DFT results

Mg$_2$Pt$_3$Zr (P4/mmm) | DFT (r2SCAN) | intraband plasma frequency ω$_p$ (isotropic average) 5.170 eV | free-carrier plasma energy in the ab plane 5.129 eV | c-axis unscreened plasma energy 5.252 eV | mean ρ$_0$ × λ over crystal directions 12.44 10⁻¹⁶ Ω m² | basal-plane ρλ 11.29 10⁻¹⁶ Ω m² | c-axis resistivity scaling figure of merit (ρ$_{0λ}$) 15.62 10⁻¹⁶ Ω m²
Ga$_3$SiSr (I4mm), in the unit cell of SrAl$_3$Si | DFT (r2SCAN) | intraband plasma frequency ω$_p$ (isotropic average) 5.153 eV | free-carrier plasma energy in the ab plane 6.046 eV | c-axis unscreened plasma energy 2.561 eV | mean ρ$_0$ × λ over crystal directions 20.12 10⁻¹⁶ Ω m² | basal-plane ρλ 15.37 10⁻¹⁶ Ω m² | c-axis resistivity scaling figure of merit (ρ$_{0λ}$) 52.57 10⁻¹⁶ Ω m²